Calculations on Mn2RuV3 in No. 123 with r²SCAN yield a L* of 78, a redness (a*) of 2, a b* value of 2 and a metric chroma C*_ab of 3. With r²SCAN, we obtain for CoRuGaGe in F-43m a modulus of rigidity of 48.4 GPa, an elastic modulus (E) of 134 GPa, a Poisson's ratio ν of 0.39, a calculated density of 9.81 g cm⁻³, an inverse volume compressibility of 196 GPa and an elastic anisotropy (universal index) of 0.10. Calculations on L12 LaPd3 in Pm-3m with r²SCAN yield a La 5d contribution to N(E_F) in states per eV per La atom of 0.31, a La 4f contribution to N(E_F) in states per eV per La atom of 0.027 and a Pd 4d contribution to N(E_F) in states per eV per Pd atom of 0.049. With r²SCAN, we obtain for the (0001) surface of Cu10Sn3 in P63/m (ending in 4 Cu over Cu) a work function of 4.7 eV. Calculations on glassy Ge37As30S33 with r²SCAN+rVV10 (remark: a learned potential made the glass) yield a mass density (ρ) of 4.12 g cm⁻³. Calculations on Cr3Hf2Mn in No. 12 with r²SCAN yield a V_zz(Hf) of -1.78 ×10²¹ V/m², a (V_xx − V_yy)/V_zz at the Hf site of 0.46, an absolute value of eQV_zz/h at the hafnium nucleus of 145 MHz, a highest-frequency Hf NQR line of 30.5 MHz, a V_zz(Mn) of -2.91 ×10²¹ V/m² and a (V_xx − V_yy)/V_zz at the Mn site of 0.37. With HSE, we obtain for Ba2MoO6Pm in No. 12 (remark: 4f moments left out) a maximum absolute local magnetic moment on Mo (atomic-sphere integration) of 0.50 Bohr magnetons. With r²SCAN, we obtain for Fe3Zr5 in No. 123 an interband contribution to ε_2 at 0.5 eV of 60, an interband contribution to ε_2 at 0.75 eV of 41, an interband contribution to ε_2 at 1 eV of 35, an interband contribution to ε_2 at 1.25 eV of 37, an interband contribution to ε_2 at 1.5 eV of 34 and an interband contribution to ε_2 at 2 eV of 22. With MACE-MPA-0 (machine-learned potential), we obtain for GaLa2Pd2Pt4 in No. 5 a mean atomic volume of 20 Å3/atom. Calculations on Ba3CrO5 in I4/mcm with r²SCAN+U yield an energy above the ground-state hull of 0.0 meV/atom and a calculated density of 5.81 g cm⁻³. With r²SCAN, we obtain for Br3K in No. 2 a lowest zone-centre optic mode frequency (negative when imaginary) of 26.03 cm-1. With HSE, we obtain for TiZn5 in No. 65 a compression modulus of 93 GPa. Calculations on LaCu2Ga2 in I4/mmm with r²SCAN yield a real part of the dielectric function at 633 nm of -10 and a dielectric loss factor ε″ at 633 nm wavelength of 15. Calculations on conduction electrons in AlCa2GaO5 in No. 46 with r²SCAN+SOC yield a S at carrier concentration 1e+18 cm⁻³ and T = 300 K of -393 μV K⁻¹, a S at carrier concentration 1e+19 cm⁻³ and T = 300 K of -204 μV K⁻¹ and a S at carrier concentration 1e+20 cm⁻³ and T = 300 K of -64 μV K⁻¹. With r²SCAN, we obtain for AuO4Ta in No. 74 an E_form of -1.8 eV per atom. With r²SCAN, we obtain for AlC2HfNb2 in No. 194 a V_zz(C) of 0.12 ×10²¹ V/m² and a (V_xx − V_yy)/V_zz at the C site of 0.00.